Simulation summary

LuF3 (R-3) by PBE → magnetic moment 0.0 Bohr magnetons per atom
OsZn2H6 (R-3) by r2SCAN → magnetic moment 0.0 Bohr magnetons per atom
CuVO3 (C2/c) by PBE → magnetic moment 0.0 Bohr magnetons per atom
LaMnPO (P4/nmm), at p = 4 GPa by PBEsol (remark: doubtful) → magnetic moment 0.3 Bohr magnetons per atom